Simulation summary

ordered GeTe0.8S0.2 in Imm2
functional: r2SCAN+rVV10
upper bound on the polar well depth: 31.1 meV atom⁻¹
energy of the nonpolar reference structure relative to the polar phase: 31.1 meV atom⁻¹

α-NaMnO2
functional: r2SCAN+U
phonon cut-off frequency ν_max: 692 1/cm
frequency of the uppermost LO branch as q → 0: 692 1/cm
⟨ω_ph⟩: 337 1/cm
Debye temperature from the mean phonon frequency: 646 K
largest frequency gap in the phonon band structure: 0 1/cm
ZPVE: 62.6 meV atom⁻¹

Fm-3m CoSi2(111) on Fm-3m Ca(111)
functional: r2SCAN+rVV10
W_sep: 2.87 J/m^2
d_min (film–substrate): 2.89 angstrom
V_CPD: 2.08 eV

Rb2S2O3·H2O in C2/m
functional: r2SCAN
bandgap (r2SCAN, SOC not included): 4.01 eV

(10-11) WAl5 surface in P6_322
functional: r2SCAN
surface energy: 1.6 J/m^2

HoRu2Ge2 in I4/mmm
functional: r2SCAN
principal component of the electric field gradient at the ruthenium site: 4.54 ×10²¹ V/m²
asymmetry parameter of the electric field gradient at Ru: 0.00
Ru NQCC (absolute value): 50.5 MHz
max. NQR freq. (Ru): 15.2 MHz
principal component of the electric field gradient at the germanium site: 6.54 ×10²¹ V/m²
asymmetry parameter of the electric field gradient at Ge: 0.00

BaCu2O2 in I41/amd
functional: r2SCAN with spin–orbit coupling
Seebeck coefficient S of the undoped material at 900 K: -767 uV/K

Rh3V2O10 in P42/mnm
functional: r2SCAN+DMFT at 600 K, paramagnetic
DMFT gap in the paramagnetic phase: 0.0 eV

Ti2Nb3Zn3 in Pmmm
functional: r2SCAN
remark: metallic, and in good metals electrons carry most of the heat
ratio of bulk to shear moduli (K/G): 2.64
longitudinal sound velocity: 5.34 km/s
transverse sound velocity: 2.68 km/s
v_m: 3.00 km/s
Debye temperature θ_D: 354 K
amorphous limit of the lattice thermal conductivity: 0.93 W/m-K

KBaYSi2O7 in P2_1/c, O-site N, 4e site (0.18, 0.7, 0.76)
functional: r2SCAN with HSE06 band edges
remark: further charges may be stable
number of unpaired electrons in the 0 charge state: 1
number of unpaired electrons in the -1 charge state: 0.00

(10-11) Ho5Sb3 surface in P6_3/mcm, terminated by half a plane of Ho, with Sb beneath
functional: r2SCAN+rVV10
displacement of surface holmium atoms away from the middle of the slab: -0.33 angstrom

CsH2PO4 in P2_1/c
functional: r2SCAN
enthalpy of formation: -2.0 eV per atom
measured: CsH2PO4 (P21/m): formation enthalpy = -2.027 eV/atom (298 K)